Crystal	Space group	Theory	Remark	Result
Fe2P-type Pt$_{2}$Ge	P-62m	r2SCAN	-	cell volume V 140.0 Å³; number of formula units Z 3
beta-quartz GeO2	P6222	PET-OMat-S (machine-learned potential)	-	cell volume V 151.1 Å³; number of formula units Z 3
Ti2Ag	Cmcm	EAM (force field)	doubtful: it relaxed to a cell whose proportions differ from the given one's by over 8%	cell volume V (12 atoms) 214.9 Å³
CsRbPdH2	R3m	PET-OMat-S (machine-learned potential)	-	cell volume V (hexagonal axes) 477.5 Å³; number of formula units Z 3
HP1-silicon(IV) sulfide	P2$_{1}$/c	r2SCAN+D4	-	cell volume V (12 atoms) 275.6 Å³
tetragonal Cs$_{2}$NiBr$_{5}$	I4mm	r2SCAN+U+rVV10	-	cell volume V (16 atoms) 575.2 Å³
rhombohedral Mg$_{2}$HfZrN$_{4}$	R-3m	r2SCAN	-	cell volume V (hexagonal axes) 272.2 Å³; number of formula units Z 3
rock-salt hafnium(III) nitride	Fm-3m	r2SCAN	-	cell volume V (Z = 4) 92.64 Å³
tetragonal La$_{3}$Mn$_{2}$N$_{6}$	I4/mmm	PBEsol	-	cell volume V (Z = 2) 286.2 Å³
rhombohedral CsLaSeTe	R3m	PET-OMat-S (machine-learned potential)	-	cell volume V (hexagonal axes) 484.0 Å³; number of formula units Z 3; volume per atom 40.34 Å³
Nb3MoAl2B2	P3m1	PBEsol	-	cell volume V (8 atoms) 117.0 Å³; volume per atom 14.63 Å³
monoclinic K$_{3}$LaP$_{2}$S$_{8}$	P2$_{1}$/c	r2SCAN+rVV10	-	cell volume V 1454 Å³; number of atoms in the cell 56; volume per atom 25.97 Å³
orthorhombic Cd$_{2}$Hg$_{2}$SSe$_{3}$	Amm2	SCAN+rVV10	-	cell volume V 442.9 Å³; number of formula units Z 2; volume per atom 27.68 Å³
tetragonal Ba$_{3}$Zr$_{2}$HfO$_{9}$	P4/mmm	PBEsol	-	cell volume V (Z = 1) 217.6 Å³; volume per atom 14.51 Å³
PrPd2H2	P6/mmm	r2SCAN	-	cell volume V 68.55 Å³; number of formula units Z 1
orthorhombic PbHgS$_{2}$	Amm2	rev-vdW-DF2	-	cell volume V 198.0 Å³; number of formula units Z 2